HSE06 hybrid DFT gives Mn3Pt (Pm-3m) a magnetic moment of 2.91 μB/atom.

r2SCAN meta-GGA predicts that Pd2Pt6Zn (P4_2/mnm) has an average imaginary part of the interband relative permittivity (800–2500 nm) of 66.

r2SCAN meta-GGA predicts that Ge and Ir on each other's sites in SmIr2Ge2 (P4/nmm) (charge: 0) has a ΔE for site exchange of a nearby atom pair of 1.77 eV.

SOGGA predicts that In2Al2PBi3 (P3m1) has a lowest q = 0 optical phonon frequency ν_opt (minus sign if imaginary) of 19.28 cm^-1.

r²SCAN+rVV10 predicts that La5Bi4Te (Immm) has an ε′(633 nm) of 10 and an imaginary relative permittivity (2nk) at 633 nm of 10.

r2SCAN meta-GGA predicts that ScHfSn4 (Amm2) has an incompressibility of 80 GPa.

r2SCAN meta-GGA predicts that BaTi2P2O (P4/mmm) (remark: metallic, and in good metals electrons carry most of the heat) has a K/μ of 1.98, a longitudinal wave velocity of 5.58 km s⁻¹, a transverse speed of sound of 3.07 km s⁻¹, a Debye-averaged speed of sound of 3.42 km s⁻¹, a θD of 381 K and a minimum lattice thermal conductivity κ_min of 0.91 W/m-K.

r²SCAN+rVV10 gives SrLuAuSe3 (P2_1/m) a computed energy gap of 0.22 eV.

r²SCAN+rVV10 with HSE06 band edges predicts that a mercury monovacancy (V_Hg) in ordered Hg0.25Cd0.75Cl2 (R-3m) (in equilibrium with the phases into which the crystal would decompose) (remark: further charges may be stable) has an E_f(q = +2, EF = E_VBM) of 2.90 eV, an E_f(q = +1, EF = E_VBM) of 2.80 eV, an E_f(q = 0, EF = E_VBM) of 3.34 eV, an E_f(q = -1, EF = E_VBM) of 4.73 eV and an E_f(q = -2, EF = E_VBM) of 5.97 eV.

r2SCAN meta-GGA predicts that CsTm(SeO3)Cl2 (P21/c) (remark: 4f levels left out) has an E above hull of 0.0 meV per atom and a volumetric mass density of 4.20 g cm⁻³.

r²SCAN+rVV10 with HSE06 band edges gives ZnAl2O4 (100) (Fd-3m) with a MgO (100) (Fm-3m) overlayer a valence band offset (film relative to the substrate) of 1.63 eV and a conduction band offset (film relative to the substrate) of 2.28 eV.

r²SCAN+rVV10 predicts that Ba2AuP3 (P2_1/c) has a C44 of 28.7 GPa, a C55 of 28.5 GPa, a C66 of 33.6 GPa, a C15 of -0.7 GPa, a C25 of -4.7 GPa and a C35 of -1.6 GPa.

r²SCAN+rVV10 predicts that GaSn5Te6 (C2/m) has an average QTAIM atomic volume of Ga of 20.6 Å3, an average QTAIM atomic volume of Sn of 25.2 Å3 and an average QTAIM atomic volume of Te of 36.6 Å3.

r2SCAN meta-GGA predicts that MgIr2Ga (Fm-3m) has an Ir 5d orbital occupancy per atom of 8.3, an occupied Ir 5d band center relative to the Fermi level of -2.49 eV, a Ga 4s orbital occupancy per atom of 1.2, an occupied Ga 4s band center relative to the Fermi level of -7.60 eV, a Ga 4p orbital occupancy per atom of 2.5 and an occupied Ga 4p band center relative to the Fermi level of -4.14 eV.

r²SCAN+rVV10 predicts that Cs3RbK2I6 (C2/m) has a Vzz(Rb) of 1.09 ×10²¹ V/m², a rubidium electric field gradient (EFG) asymmetry parameter of 0.36, a modulus of the rubidium nuclear quadrupole coupling e²Qq/h of 3.53 MHz, a highest zero-field quadrupole resonance frequency of the Rb nuclei of 1.80 MHz, a Vzz(K) of 0.32 ×10²¹ V/m² and a potassium electric field gradient (EFG) asymmetry parameter of 0.06.

the Boltzmann equation for a metal (r²SCAN, scaled by Ziman's formula, with PBEsol's spin-orbit correction) gives Rh4Sn3As (R3) (spin-orbit: if heavy) an electrical resistivity due to phonon scattering at 77 K in the Ziman approximation, using r2SCAN with any correction for spin-orbit interaction of 13.90 μΩ-cm.

r²SCAN shifted to the HSE06 gap gives CuCo4InSe8 (F-43m) an α_dir(589 nm) of 28 per μm and a maximum theoretical PV efficiency for a 0.5-micrometer-thick absorber (direct absorption only) of 13.0 %.

r2SCAN meta-GGA predicts that Ca4Zn3Al (Pmm2) has a ΔEf of -0.25 eV atom⁻¹.

HSE06 hybrid DFT predicts that a chemically disordered alloy of Cd0.05Ge0.95Se (Pnma) has a computed energy gap of 1.36 eV.

r2SCAN meta-GGA predicts that TiRu on β-Ga2O3(001) has an interfacial energy per unit area (γ_int) of -1.84 J/m^2.

r2SCAN meta-GGA predicts that Li2AgZnF6 (P1) has an energy offset ΔE to the next same-spin valence band of 0.04 eV.

r²SCAN+rVV10 predicts that Pb5S2I6 (C2/m) has an electron DOS effective mass of 0.94 m₀, a conduction-band effective DOS at room temperature of 2.3e+19 cm^-3, an energy separation between the two lowest conduction bands of 0.57 eV, a mh* of 1.1 m₀, a mdh* of 1.3 m₀ and a valence-band effective DOS at room temperature of 3.6e+19 cm^-3.

PET-MAD-S 1.6 (machine-learned potential) predicts that Ra2AuInO4 (P4/mmm) (+0.75% biaxial strain in the (110) plane) has a lowest q = 0 optical phonon frequency ν_opt (minus sign if imaginary) of 44.47 cm^-1.

r2SCAN meta-GGA gives Sr2InRuO6 (P2_1/c) (at 300 K) a κph of 3.6 W/m-K, a κL (isotopically pure) of 3.6 W/m-K, a κph with boundary scattering for 100 nm grains of 2.7 W/m-K, a thermal diffusivity of the lattice of 1.4 mm²/s, an isochoric volumetric heat capacity of 2.59 MJ/(m³ K) and a heat-capacity-weighted relative anharmonic linewidth (% of phonon frequency) of 2.9.

r²SCAN+rVV10 gives R3m NiS(11-20) on Fm-3m Ir(111) an ideal work of separation (W_sep) of 2.50 J/m^2, a minimum atom–atom distance between film and substrate of 2.24 angstrom and a contact potential of -0.283 eV.

r2SCAN meta-GGA gives W2MnB2 (P4/mbm) a R(450 nm) of 49 %, a R(550 nm) of 53 %, a R(633 nm) of 57 % and a R(650 nm) of 57 %.

HSE06 hybrid DFT predicts that interstitial H in P2O5 (Fdd2) has a transition level ε(+/-) measured from the VBM of 4.69 eV and a transition level ε(+/-) measured down from the CBM of 2.93 eV.

r2SCAN meta-GGA predicts that a (10-10)-oriented YPt2B surface (P6_222) has a specific surface energy of 1.82 J/m^2.

DFT (PBEsol) gives Ca2PdSe (R-3m) a lowest q = 0 optical phonon frequency ν_opt (minus sign if imaginary) of 92.41 cm^-1, a κl,avg (300 K) of 1.709 W/m-K, a κph(300 K) perpendicular to the c axis of 1.560 W/m-K, a c-axis lattice thermal conductivity at room temperature of 2.007 W/m-K and a lattice thermal conductivity (κxx + κyy + κzz)/3 at room temperature with one isotope per element of 1.728 W/m-K.

r2SCAN meta-GGA gives LaCu2Sb2 (P4/nmm) a ΔEf of -0.58 eV atom⁻¹.

r2SCAN meta-GGA gives a self-localized hole in ordered AlAs0.5P0.5 (P-4m2) (remark: no self-trapped carrier was found) an energy gain of the trapped state over the delocalized state of 0.00 eV.

r2SCAN meta-GGA predicts that La2Al17 (R-3m) has a g(EF) of 0.49 per eV per atom.